KFeCoAs2 [P2_1/m, no. 11] by DFT-r2SCAN → calculated density 5.02 g/cm^3, decomposition energy (negative if stable) 20 meV/atom, atomization energy per atom 3.56 eV per atom, total DOS at the Fermi energy 0.27 per eV per atom
KPtAg [P4/mmm, no. 123] by DFT-r2SCAN → formation enthalpy 0.6 eV per atom
CsDyZnSe3 [Cmcm, no. 63] by DFT-r2SCAN → formation enthalpy -1.7 eV per atom
corundum-type gallia, (0001) surface, 9.0 Å film by optB86b-vdW → calculated smallest valence-to-conduction band gap at the same k-point 2.945 eV [experiment: bulk Ga2O3 (corundum, R-3c): smallest direct gap = 5.32 eV]
Ti2CSn MAX phase [P63/mmc], +2% uniaxial strain along [0001], other dimensions held by PW91 → density of states within about 0.2 eV of the Fermi energy 0.483 states/eV per atom
Li6Ca2CdO6 [R-3] by DFT-HSE06 → calculated E_gap 5.1 eV
VMoF6 [Fm-3m] by derived from the filling of voids (a learned potential's choice of filling) → interstitial potassium storage capacity 89 mAh/g
Li3VO4 (trilithium vanadate) [P6_3mc, no. 186] by DFT-r2SCAN → formation enthalpy -2.5 eV per atom
Cd4Se3S [Cm] by DFT-PBEsol → G_VRH 15.18 GPa, polycrystalline Young's modulus (Hill) 41.64 GPa, frequency of the highest optical mode at Γ in the computed cell 259.7 1/cm, E_mix (ref. CdSe and CdS, both P63mc) 4.883 meV/atom, Poisson's ratio (Hill) 0.372, polycrystalline longitudinal sound velocity 3.691 km/s
La3In [I4/mmm, no. 139] by DFT-r2SCAN → formation enthalpy -0.4 eV per atom
YAu7 [Fm-3m], no spin by DFT-r2SCAN → formation enthalpy -0.3 eV per atom
Sc2InN3 [I4/mmm, no. 139], -0.75% biaxial strain in the (001) plane by DFT-PBEsol (remark: doubtful) → hole effective mass (harmonic mean over directions) 0.467 m_0